r2SCAN+rVV10 run on Ge2Ta2O7 (Cmc2_1) finished: volume of the unit cell (Z = 4) = 571.1 Å³
PBE run on Al5As2PSb2 (C2) finished: volume of the unit cell (20 atoms) = 507.6 Å³
r2SCAN run on Ni3PdSn4 (P2_1/m) finished: volume of the unit cell = 284.5 Å³, number of formula units Z = 2
PBEsol run on orthorhombic perovskite SrZrO3 (Pnma) finished: volume of the unit cell = 273.4 Å³, number of formula units Z = 4
r2SCAN run on BaSnF4 (P4/nmm) finished: volume of the unit cell (12 atoms) = 208.7 Å³
r2SCAN run on HfTaN3 (Pnma) finished: volume of the unit cell (Z = 4) = 209.4 Å³
r2SCAN run on eta2-CuAl (C2/m) finished: volume of the unit cell (20 atoms) = 273.8 Å³
PET-OMAD-S (machine-learned potential) run on LuNi2B2C (I4/mmm) finished: volume of the unit cell = 123.3 Å³, number of formula units Z = 2
r2SCAN run on Ti2Co3Ir3 (R-3m) finished: volume of the unit cell (hexagonal axes, 24 atoms) = 310.3 Å³, volume per atom = 12.93 Å³
r2SCAN run on RbK2NpO4 (P4/mmm) finished: volume of the unit cell (8 atoms) = 181.1 Å³
PET-OMAD-S (machine-learned potential) run on VGeBi (I4mm) finished: volume of the unit cell = 112.6 Å³, number of formula units Z = 2, volume per atom = 18.77 Å³
SevenNet-l3i5 (machine-learned potential) run on Hf3ZrN2 (Immm) finished: volume of the unit cell = 378.2 Å³, number of formula units Z = 4
r2SCAN+U+rVV10 run on CrRuF8 (P-1) finished: volume of the unit cell (Z = 4) = 479.6 Å³, volume per atom = 11.99 Å³
PBEsol run on NaAlAsH (P63mc) finished: volume of the unit cell = 147.6 Å³, number of atoms in the cell = 8, volume per atom = 18.44 Å³
r2SCAN run on δ-WN (P-6m2) finished: volume of the unit cell (2 atoms) = 20.36 Å³
PET-OMat-S (machine-learned potential) run on RhCo (R-3m) finished: volume of the unit cell (hexagonal axes, 6 atoms) = 76.39 Å³
PET-MAD-S 1.6 (machine-learned potential) run on MoWRh4Cu2 (Cmmm) finished: volume of the unit cell = 218.9 Å³, number of atoms in the cell = 16
PBEsol run on Ag2CdGeS4 (I-4) finished: volume of the unit cell (16 atoms) = 357.0 Å³
TPSS run on Ca2MgY (P4mm) finished: volume of the unit cell (4 atoms) = 136.7 Å³
r2SCAN+U run on CsKCo2O4 (P4mm) finished: volume of the unit cell = 131.2 Å³, number of formula units Z = 1
r2SCAN+rVV10 run on Tl2TeI6 (P2_1/c) finished: volume of the unit cell (18 atoms) = 721.3 Å³, volume per atom = 40.07 Å³
r2SCAN run on CsTcH8 (Cc) finished: volume of the unit cell = 458.0 Å³, number of atoms in the cell = 40
PBE0 run on Li2ZnHfO4 (I-4m2) finished: volume of the unit cell (Z = 2) = 159.0 Å³, volume per atom = 9.940 Å³
r2SCAN run on B20 MnSi (P2_13) finished: volume of the unit cell = 94.56 Å³, number of atoms in the cell = 8